{"compound": "V5Ru6Si", "space_group": "Cmmm, no. 65", "method": "MACE-MPA-0 (machine-learned potential)", "volume of the conventional unit cell [Å³]": 320.1, "number of formula units Z": 2}
{"compound": "Ca3CTe", "space_group": "Pm-3m, no. 221", "method": "r2SCAN", "volume of the conventional unit cell (Z = 1) [Å³]": 125.8}
{"compound": "Na8PdBi7Sb2", "space_group": "P4/mmm, no. 123", "method": "r2SCAN+rVV10", "volume of the conventional unit cell [Å³]": 478.8, "number of atoms in the cell": 18}
{"compound": "Sc3Ru3Ge2Si", "space_group": "P-62m", "method": "PBEsol", "volume of the conventional unit cell [Å³]": 138.9, "number of atoms in the cell": 9}
{"compound": "CaSn2S3", "space_group": "P-3m1, no. 164", "method": "LDA", "volume of the conventional unit cell (6 atoms) [Å³]": 138.1, "volume per atom [Å³]": 23.02}
{"compound": "MoSi2-type CuZr2", "method": "PET-OMat-S (machine-learned potential)", "volume of the conventional unit cell (6 atoms) [Å³]": 116.5}
{"compound": "MnNi4Si4Ge2", "space_group": "C2, no. 5", "method": "PBEsol", "volume of the conventional unit cell (22 atoms) [Å³]": 299.1, "volume per atom [Å³]": 13.59}
{"compound": "RuCo4NiGa2", "space_group": "R-3m, no. 166", "method": "PET-OMat-S (machine-learned potential)", "volume of the conventional unit cell (hexagonal axes) [Å³]": 288.3, "number of atoms in the cell": 24}